| Compound | Symmetry | System | Theory | Mean atomic volume [Å3/atom] |
|---|---|---|---|---|
| Ta$_2$Nb$_2$CN | P3m1, No. 156 | (0001) biaxial strain, ε = +1% | HSE06 | 13.8 |